DFT results

At the PET-MAD-S 1.6 (machine-learned potential) level, InGaS3 (C2/m) shows a volume of the conventional unit cell (Z = 4) of 437.1 Å³ and a volume per atom of 21.86 Å³.